r2SCAN+rVV10 run on Cu2Mg8S9 (space group P-31m) finished: net moment = 0.00 μB/formula unit
GAM run on Pt2Re2Se5Te3 (space group P3m1) (remark: another spin order may be lower) finished: net moment = 0.72 μB/formula unit
rev-vdW-DF2 run on 2H-tantalum diselenide (space group P63/mmc) finished: net moment = 0.00 μB/formula unit
DFT (r2SCAN) run on Gd(NO3)(OH)2 (space group P21) finished: net moment = 7.00 μB/formula unit
DFT (PBEsol) run on NiPd (space group R-3m) finished: net moment = 0.98 μB/formula unit
DFT (PBEsol) run on CuZn2As2O8 (space group P-1) (remark: other calculations of this phase find no net moment) finished: net moment = 1.00 μB/formula unit
r2SCAN+rVV10 run on hafnium selenite (Hf(SeO3)2) (space group C2/m) finished: net moment = 0.00 μB/formula unit
hybrid DFT (HSE06) run on Fe7GaAl4 (space group P-3m1) finished: net moment = 17.98 μB/formula unit